First-principles data

PBEsol, for its lowest face run on SrSm₂S₂F₄ (space group C2/m, no. 12) finished: surface formation energy per unit area = 0.51 J/m²
VASP (PBE) run on Bi in the Si(001) surface at a strain of +2% and Sb chemical potential Δμ = −0.25 eV finished: surface energy σ = 0.530 J/m², critical Δμ for surface clearing = -0.968 eV, distance to the nearest phase boundary = 0.65 eV, energy of the segregated relative to the unsegregated state = -1.60 eV
VASP (PBE) run on Si in the Ge(001) surface at a strain of +2.7% and Sb chemical potential Δμ = −0.2 eV finished: surface energy σ = 0.405 J/m², critical Δμ for surface clearing = -0.640 eV, distance to the nearest phase boundary = 0.44 eV, energy of the segregated relative to the unsegregated state = 0.0551 eV
r2SCAN, for its lowest face run on CuNbMoS₄ (space group Pm, no. 6) finished: surface formation energy per unit area = 0.55 J/m²